formula, symmetry, case, method, result, measured
Sc3PS2, Immm, -, linear response in r²SCAN, electron-phonon coupling constant λ 0.36, -
Rb2FeF5, "P4/mmm, No. 123", "uniaxial [001] strain of +3%, laterally clamped", DFT-r2SCAN, maximum spin magnetic moment on a single atom 4.223 μ_B; ΔE vs. the undeformed cell 4.316 meV/atom; stress along the uniaxial loading direction (positive for tension) 2.763 GPa, "unstrained Rb2FeF5 (Pnma): ordered moment = 3.5 μB (for Fe, extrapolated to 0 K)"
K2PbIn2O6, "C2/m, No. 12", -, DFT-r2SCAN, bulk modulus K 76 GPa, -
lithium scandium bromide (Li3ScBr6), "C2, No. 5", -, r²SCAN+rVV10, electron effective mass m* 4.20 m0, -
EuCu6P2, "P4/mmm, No. 123", -, DFT-r2SCAN, real part of the dielectric constant at a wavelength of 633 nm -3.2; imaginary dielectric function ε2(633 nm) 12, -
La2Ni2Ge3, Cmcm, -, DFT-r2SCAN, real part of the dielectric constant at a wavelength of 633 nm 4.5; imaginary dielectric function ε2(633 nm) 20, -
CsCuZrSe3, Cmcm, "S substituting for Se (6-fold site), 1 in 18", DFT-PBEsol, substitution energy -0.35 eV, -
LaFe2Ga2B, "P4/mmm, No. 123", -, DFT-r2SCAN, computed band gap 0.00 eV, -